First-principles data

P42/ncm AuI(001) on F-43m InP(100) | r²SCAN+rVV10 with HSE06 band edges | valence band offset (AuI relative to InP) -0.821 eV | conduction band offset (AuI relative to InP) -0.101 eV
CuHg2F8 (C2/m) | r2SCAN | highest ν<sub>NQR</sub>(Cu) 6.42 MHz
ordered SnTe<sub>0.5</sub>Se<sub>1.5</sub> (Pm), evaluated at temperature T = 300 K | r²SCAN+rVV10 | a-axis lattice thermal conductivity of a single 100 nm grain 0.51 W/(m K) | b-axis lattice thermal conductivity of a single 100 nm grain 4.1 W/(m K) | κ<sub>L</sub> along c in a single 100 nm grain 4.0 W/(m K)
Sr<sub>3</sub>PtZn intermetallic (P2<sub>1</sub>/m) | r2SCAN | 5d-projected electron count per Pt site in the occupied bands 9.6 | Pt 5d-band center vs. E<sub>F</sub> (occupied states) -2.99 eV | 3d-projected electron count per Zn site in the occupied bands 10 | Zn 3d-band center vs. E<sub>F</sub> (occupied states) -7.46 eV